tetragonal CrRh (No. 123) | LAK | N(E) within ~0.4 eV of EF: 0.916 states/eV per atom
Cd2BeSeTe2 (P3m1) | r2SCAN meta-GGA | average electron effective mass: 0.13 m_e
trigonal Al3GaIn2N6 (No. 157) | DFT (PBEsol) | wavenumber of the lowest-lying optical phonon at the Brillouin zone centre (negative if imaginary): 139.4 cm^-1 | mean clamped-ion dielectric constant: 5.806 | long-wavelength index of refraction (isotropic average): 2.410
monoclinic VOF (vanadium(III) oxyfluoride) (No. 14) | r2SCAN+U | highest spin moment in any atom-centred sphere: 1.56 Bohr magnetons | energy change from the most favourable altermagnetic order to the most favourable competing order: -1.5 meV per magnetic atom
NaBO2 (C2/c) | HSE06+D3 | wavenumber of the lowest-lying optical phonon at the Brillouin zone centre (negative if imaginary): 71.72 cm^-1
hexagonal BiGa4In (No. 191) | r2SCAN meta-GGA | N(EF) with SOC: 0.42 per eV per atom
W (111) (Pm-3n) contact to InN (0001)A (P6_3mc) | r2SCAN+rVV10 with HSE06 band edges (remark: this method failed a lab check: a barrier's change between two metals on one substrate) | barrier height ΦBn: -0.842 eV | barrier height ΦBp: 1.53 eV
monoclinic Hf5N5Sc (No. 12) | r2SCAN meta-GGA | real part of the dielectric constant at a wavelength of 633 nm: -5.7 | dielectric loss factor ε″ at 633 nm wavelength: 16